compound; space group; functional; Seebeck coefficient α at 600 K without doping [μV/K]; Seebeck coefficient α at 900 K without doping [μV/K]
Zn2Ba2O2TeSe; P3m1, trigonal; r²SCAN + SOC; -266; -235